First-principles data

- Ga$_{2}$BAsSb$_{2}$ (space group No. 44): DFT-PBEsol unit cell volume (Z = 2) 273.2 Å³, volume per atom 22.77 Å³
- C$_{4}$H$_{12}$F$_{4}$O$_{2}$Se$_{2}$Sn$_{2}$ (space group No. 2): DFT (LDA) unit cell volume 272.5 Å³, number of atoms in the cell 26, volume per atom 10.48 Å³
- SnSi$_{4}$CGe$_{4}$ (space group No. 119): DFT (r2SCAN) unit cell volume (Z = 2) 399.2 Å³, volume per atom 19.96 Å³
- MgCd$_{2}$ZnO$_{4}$ (space group No. 156): DFT-PBE unit cell volume 116.4 Å³, number of atoms in the cell 8
- Ga$_{2}$BSb$_{3}$ (space group No. 9): PET-MAD-S 1.6 (machine-learned potential) unit cell volume 592.2 Å³, number of formula units Z 4, volume per atom 24.68 Å³
- Ga$_{2}$TeSe$_{4}$ (space group No. 87): PET-MAD-S 1.6 (machine-learned potential) unit cell volume 376.1 Å³, number of formula units Z 2
- A-site-ordered spinel LiInCr$_{4}$S$_{8}$: r²SCAN+U unit cell volume (Z = 4) 1065 Å³
- FeCo2Pd3 (space group Cm): EAM (force field) (remark: doubtful) unit cell volume (Z = 2) 158.8 Å³, volume per atom 13.24 Å³
- NaAgTa$_{2}$N$_{4}$ (space group No. 1): hybrid DFT (HSE06) unit cell volume 365.9 Å³, number of atoms in the cell 24
- LaAl$_{3}$Te$_{6}$ (space group No. 97): DFT (r2SCAN) unit cell volume (40 atoms) 1358 Å³
- SrEuPt2Ge6 (space group Amm2): hybrid DFT (HSE06) unit cell volume (Z = 2) 408.0 Å³
- Sr$_{2}$Pt$_{3}$Sn$_{4}$Ge (space group No. 115): DFT (r2SCAN) unit cell volume 237.2 Å³, number of atoms in the cell 10, volume per atom 23.72 Å³
- Au$_{2}$Bi (space group No. 227): DFT-PBEsol unit cell volume (24 atoms) 501.1 Å³, volume per atom 20.88 Å³
- Zr$_{2}$SiGeTe$_{8}$ (space group No. 47): PET-OMat-S (machine-learned potential) unit cell volume (12 atoms) 387.0 Å³
- Ni$_{5}$Ir (space group No. 12): DFT (r2SCAN) unit cell volume 135.4 Å³, number of atoms in the cell 12, volume per atom 11.28 Å³
- YZn$_{2}$Ge (space group No. 123): PET-OMAD-S (machine-learned potential) unit cell volume 72.66 Å³, number of atoms in the cell 4
- TiSi$_{5}$O$_{12}$ (space group No. 5): DFT (r2SCAN) unit cell volume (36 atoms) 480.2 Å³
- cubic potassium tantalate: DFT-PBEsol unit cell volume 63.29 Å³, number of atoms in the cell 5
- Co$_{2}$Ni$_{2}$Si$_{7}$Ge (space group No. 42): DFT (r2SCAN) unit cell volume (48 atoms) 619.0 Å³, volume per atom 12.90 Å³
- La$_{2}$IrRh (space group No. 225): PET-OMat-S (machine-learned potential) unit cell volume (Z = 4) 371.6 Å³
- Hf$_{6}$Nb$_{2}$Mn$_{11}$ (space group No. 187): DFT (r2SCAN) unit cell volume 308.4 Å³, number of formula units Z 1, volume per atom 16.23 Å³
- aluminum nitride (space group No. 187): PET-OMat-S+D3(BJ) (machine-learned potential) unit cell volume (Z = 1) 17.38 Å³
- CdHgSTe (space group No. 156): PET-OMAD-S (machine-learned potential) unit cell volume (4 atoms) 118.1 Å³, volume per atom 29.51 Å³
- CuCoF$_{6}$ (space group No. 12): r²SCAN+U unit cell volume 387.8 Å³, number of atoms in the cell 32